First-principles data

Formula & Space group & Theory & Result \\
\hline
NaSc(CN2)2 & Pbcn & DFT (r2SCAN) & hole mass (along c) 1.7 m_e; hole mass (along a) 1.7 m_e; hole mass (along b) 1.9 m_e \\
AlO(OH) & Pmn21 & DFT (r2SCAN) & hole mass (along c) 0.93 m_e; hole mass (along a) 4.9 m_e; hole mass (along b) 12 m_e \\
CsHIF$_{7}$ & #2 & DFT (r2SCAN) & hole mass (at 9° from [101]) 19 m_e \\
BaBe2(BO3)F3 & P63 & DFT (r2SCAN) & hole mass (in the ab plane) 3.4 m_e \\
Li2PuSnBr8 & P-1 & r2SCAN+rVV10 & hole mass (at 6° from c) 0.84 m_e; hole mass (at 11° from [1−10]) 3.2 m_e; hole mass (at 11° from [110]) 11 m_e \\
Sr$_{4}$TiN$_{4}$ (strontium titanium nitride) & #2 & DFT (r2SCAN) & hole mass (at 25° from [11−1]) 1.1 m_e; hole mass (at 21° from [1−10]) 1.4 m_e; hole mass (at 15° from [1−11]) 4.0 m_e \\
Ag$_{2}$GeF$_{7}$ & #15 & DFT (r2SCAN) & hole mass (at 6° from [10−1]) 26 m_e; hole mass (along b) 43 m_e \\
LiCaNb$_{2}$O$_{6}$F & #119 & DFT (r2SCAN) & hole mass (in the ab plane) 0.95 m_e \\
AcGeF$_{7}$ & #11 & DFT (r2SCAN) & hole mass (along b) 1.5 m_e \\
Ag$_{2}$VF$_{6}$ (silver vanadium fluoride) & #14 & r2SCAN+U & hole mass (at 8° from the normal to the ab plane) 12 m_e; hole mass (along b) 21 m_e; hole mass (at 8° from a) 30 m_e \\
SrAg$_{2}$GeF$_{8}$ & #10 & DFT (r2SCAN) & hole mass (along b) 6.3 m_e; hole mass (at 3° from c) 16 m_e \\
IO2 & P21/c & r2SCAN+rVV10 & hole mass (at 12° from c) 0.80 m_e; hole mass (along b) 1.2 m_e; hole mass (at 12° from the normal to the bc plane) 1.3 m_e \\